Calculated properties

Cs2RbPaF8 (space group I-4m2) | DFT (r2SCAN) | splitting between the lowest and second-lowest conduction bands 0.00 eV | hole eff. mass 41 mₑ | density of states effective mass of holes 27 mₑ | N$_{v}$ at 300 K 3.5e+21 cm⁻³ | energy separation between the two highest valence bands 0.00 eV